We ran DFT (PBEsol) on cubic perovskite cesium magnesium fluoride and found that its cell volume V (5 atoms) is 73.09 Å³.
When monoclinic NaSbSe2 (space group P2/c) is calculated with r2SCAN+rVV10, the volume of the unit cell (16 atoms) is 424.3 Å³.
When monoclinic BeCd4Te6Zn (space group Cm) is calculated with DFT (PBEsol), the cell volume is 735.6 Å³ and the number of atoms in the cell is 24.
When tetragonal AuCu7In8Te16 (space group I-4) is calculated with HSEsol, the unit cell volume is 1905 Å³, the number of atoms in the cell is 64 and the volume per atom is 29.76 Å³.
We ran MACE-MPA-0 (machine-learned potential) on SrCaPt6O8 (space group Pm-3) and found that its cell volume V is 203.2 Å³ and its number of formula units Z is 1.
We ran DFT (PBEsol) on cubic SSnSr3 (space group Pm-3m) and found that its cell volume is 173.3 Å³, its number of atoms in the cell is 5 and its volume per atom is 34.66 Å³.
We ran revPBE on SnIn (space group C2/m) and found that its conventional cell volume (4 atoms) is 116.6 Å³.
We ran DFT-LDA on zinc metasilicate ilmenite and found that its cell volume (hexagonal axes, 30 atoms) is 263.4 Å³.